DFT (r2SCAN) predicts that tetragonal Ga2Pd8P (space group P4/mmm) has an energy above hull of 20 meV/atom, a cohesive energy of 4.34 eV/atom, a states at Fermi level of 0.29 per eV per atom, an unenhanced Sommerfeld coefficient of 7.5 mJ/(mol K²) and a density of 10.48 g/cm³.
DFT (r2SCAN) gives tetragonal AlNb2Sb3 (space group P-4m2) an energy above hull of 24 meV/atom, a cohesive energy of 4.35 eV/atom, a states at Fermi level of 0.19 per eV per atom, an unenhanced Sommerfeld coefficient of 2.76 mJ/(mol K²), a density of 7.81 g/cm³ and a formation energy with spin-orbit coupling of -0.334 eV/atom.
DFT (r2SCAN) predicts that rhombohedral Al7Au3Er (space group R-3c) has an isochoric heat capacity (50 K) of 69 J/(mol K), an isochoric heat capacity (100 K) of 150 J/(mol K), an isochoric heat capacity (200 K) of 226 J/(mol K), an isochoric heat capacity (298 K) of 250 J/(mol K), an isochoric heat capacity (600 K) of 268 J/(mol K) and an isochoric heat capacity (1000 K) of 272 J/(mol K).
a learned potential, harmonic, at constant volume, without any electrons' part, on a structure that the potential relaxed and DFT didn't gives YSbTe (space group Pnma) a harmonic heat capacity at 298 K by a learned potential of 72.6 J/(mol K).